We ran HSE06+SOC on mobile holes (h⁺) in hydroxylborite (Mg3(BO3)(OH)3) (remark: The holes are so heavy that they may hop rather than move in bands, which the calculation assumes) and found that its S at carrier concentration 1e+18 cm⁻³ and T = 600 K is 911 μV/K, its S at carrier concentration 1e+19 cm⁻³ and T = 600 K is 713 μV/K, its S at carrier concentration 1e+20 cm⁻³ and T = 600 K is 514 μV/K and its S at carrier concentration 1e+21 cm⁻³ and T = 600 K is 314 μV/K.
When K2TaBr6 (#14) is calculated with r2SCAN+rVV10, the mean atomic volume is 31.2 A^3/atom.
When ZnMo2O4 (#227) (evaluated at temperature T = 300 K) is calculated with r2SCAN+U, the median mean free path (MFP) of heat-conducting phonons is 130 nm, the median group velocity of heat-carrying phonons is 3.0 km s⁻¹ and the median phonon scattering time for heat-carrying modes is 36 ps.
We ran r2SCAN+rVV10 on C18H16N2O (#2) and found that its electron effective mass m* is 2.80 m0.